| Formula | Symmetry | Method | Temperature derivative of thermal pressure in the a direction at 300 K [MPa/K] | Thermal pressure coefficient along the b axis at 300 K [MPa/K] | Thermal pressure slope ∂P_th/∂T along c at 300 K [MPa/K] |
|---|---|---|---|---|---|
| chalcopyrite zinc tin antimonide | - | r²SCAN+rVV10 | 1.0 | 1.0 | 0.99 |
| 3R-niobium disulphide | - | r²SCAN+rVV10 | 1.8 | 1.8 | 0.63 |
| Nb10Si6C | P-31m | r²SCAN | 3.5 | 3.5 | 4.6 |